Calculated properties

## Li7O2Br2Cl (space group I4/mmm, no. 139)
r2SCAN results
theoretical direct band gap: 5.84 eV

## potassium copper vanadium sulfide (K2CuVS4) (space group Fddd, no. 70)
r2SCAN+SOC results
remark: The undoped crystal's own electrons and holes change the coefficient by 10 μV/K or more up to 10¹⁸ per cm³ at 900 K, and the second set's often at heavier doping and lower temperature too. Those values hang on the gap, and on giving electrons and holes the same relaxation time. r2SCAN usually makes a gap too narrow. HSE06 gives these bands a gap of 2.29 eV
relaxation-time-normalized electrical conductivity of the undoped crystal parallel to the a axis at 900 K: 0.0045 ×10¹⁸ per Ω m s
σ_b/τ (undoped, 900 K): 0.0013 ×10¹⁸ per Ω m s
intrinsic σ/τ along c at 900 K: 0.00021 ×10¹⁸ per Ω m s

## strontium magnesium carbide (SrMgC4) (space group Cmmm, no. 65)
PET-MAD-S 1.6 (machine-learned potential) results
remark: without LO-TO splitting
maximum zone-center phonon frequency (no LO-TO splitting): 1962 cm-1

## Sr-In compound SrIn4 (space group I4/mmm, no. 139), (1 1 2) face, top layer In, then SrIn2
r2SCAN results
direction-averaged surface stress (tensile positive): 1.7 N/m

## lead tin telluride (Pb4SnTe5) (space group R-3m, no. 166), (0001) plane strained biaxially by -3%
MACE-MPA-0 (machine-learned potential) results
lowest Γ-point phonon frequency excluding acoustic modes (imaginary reported as negative): 30.37 cm-1

## amorphous 48.2ZrO2·20.5Bi2O3·31.3TeO2
r2SCAN+rVV10 results
remark: a learned potential made the glass; this method failed its lab check; its conductivities tend to be low
κ_AF(300 K): 0.570 W m⁻¹ K⁻¹
thermal diffusivity (300 K): 0.274 mm²/s

## Nb3W5 (space group Im-3m), neutral H interstitial, 32-atom cell
r2SCAN+SOC results
average DOS within approximately ±0.4 eV of the Fermi level: 0.455 states/eV per atom

## Y-Au-In compound YAuIn (space group P63/mmc, no. 194)
r2SCAN results
volume-normalized absorption cross section of a small nanosphere in water (400–700 nm): 19 μm²/μm³
volume-normalized absorption cross section of a small nanosphere in water (700–1350 nm): 5.6 μm²/μm³

## TiPt14Cu (space group P4/mmm)
r2SCAN results
ε_2 at 3 eV excluding the intraband (Drude) term: 13
ε_2 at 5 eV excluding the intraband (Drude) term: 5.5

## Pa(110) on a Cu2HgSiTe4(103) substrate
r2SCAN+rVV10 results
remark: this method failed a lab check: work of separation
work of separation (WoS): 1.51 J/m²

## magnesium zinc sulfide (MgZn3S4) (space group Pm, no. 6)
r2SCAN results
position of the strongest infrared absorption band: 263 cm-1
integrated IR intensity (strongest peak): 417 km/mol
total IR intensity: 2402 km/mol
highest LO frequency of the IR-active modes: 400 cm-1

## amorphous B0.53Mg0.47O0.568N0.465
r2SCAN+rVV10 results
remark: a learned potential made the glass
harmonic specific heat at 500 K: 1.20 J/g·K
harmonic specific heat at 600 K: 1.28 J/g·K

## Cs3La2US6 (space group C2/m)
r2SCAN+rVV10 shifted to the HSE06 gap results
n(0): 2.37
high-frequency dielectric constant ε_∞: 5.60
589 nm refractive index: 2.08
Δn (long-wavelength limit): 0.322
birefringence (λ = 589 nm): 0.173
lowest photon energy with direct absorption coefficient α_dir ≥ 1 μm⁻¹: 0.94 eV

## zinc tin phosphide (Zn4SnP4) (space group P-4m2, no. 115)
r2SCAN results
theoretical direct band gap: 0.63 eV

## barium zinc ruthenium oxide (Ba6ZnRu2O12) (space group C2/m, no. 12), T = 600 K
r2SCAN results
50% quantile of the κ_L-weighted phonon frequency distribution for a 100 nm grain size: 54 cm-1
90% quantile of the κ_L-weighted phonon frequency distribution for a 100 nm grain size: 226 cm-1

## Ca2BiPtO6 (space group P21/c)
r2SCAN results
stiffness coefficient c44: 58.4 GPa
stiffness coefficient c55: 36.9 GPa
stiffness coefficient c66: 74.1 GPa
stiffness coefficient c15: -4.7 GPa
stiffness coefficient c25: 10.2 GPa
stiffness coefficient c35: -1.0 GPa

## Zr-Cd-Tl compound Zr6CdTl (space group Fm-3m, no. 225)
r2SCAN results
ΔE_f: -0.13 eV/atom

## CsCl-type ZrIr
OFR2 results
net magnetic moment μ: 0.00 μ_B/atom

## nickel zinc arsenide (Ni7ZnAs2) (space group I4/mmm, no. 139)
r2SCAN results
V_zz(Zn): -0.87 ×10²¹ V/m²
electric field gradient asymmetry η at the zinc nucleus: 0.00
Zn quadrupolar coupling magnitude: 2.57 MHz
max. NQR freq. (Zn): 0.772 MHz
V_zz(As): 0.15 ×10²¹ V/m²
electric field gradient asymmetry η at the arsenic nucleus: 0.00

## Re-Fe-Pt compound Re2FePt (space group P-6m2, no. 187)
r2SCAN results
site magnetic moment (max.): 2.64 μ_B
spontaneous magnetization: 0.00 T
absolute spin polarisation at the Fermi level: 0.00 %
lowest energy among non-FM spin configurations, referenced to FM: -187 meV per magnetic atom

## tin bismuth selenide (Sn5BiSe6) (space group C2/m, no. 12), Sn-site In (site 3 of 3), 1 in every 20 substituted
r2SCAN results
remark: doubtful: the cells may differ in a second way, such as a distortion that only some of them made, so their differences needn't come from the stated change
unit-cell parameter a: 7.397 Å
b: 12.98 Å
lattice parameter c: 7.414 Å
ΔV_atom/V_atom: 1.115 %

## CuBrCl (space group Cm, no. 8)
r2SCAN+rVV10 shifted to the HSE06 gap results
n(0): 2.27
high-frequency dielectric constant ε_∞: 5.15
589 nm refractive index: 2.71
Δn (long-wavelength limit): 0.828
birefringence (λ = 589 nm): 1.529
lowest photon energy with direct absorption coefficient α_dir ≥ 1 μm⁻¹: 2.39 eV

## Y6GeSi2S3 (space group C2/m)
r2SCAN results
plasma energy: 2.35 eV
r.m.s. Fermi speed: 5.17 ×10⁵ m/s
figure of merit ρ_0λ: 48.7 ×10⁻¹⁶ Ω m²
plasma frequency along the direction where it is lowest: 2.02 eV
Drude plasma energy (maximum over directions): 2.58 eV
ρλ along the most favorable axis: 40.8 ×10⁻¹⁶ Ω m²

## Ca(111) on a MgCN2(01-12) substrate
r2SCAN+rVV10 results
remark: this method failed a lab check: work of separation
work of separation (WoS): 0.537 J/m²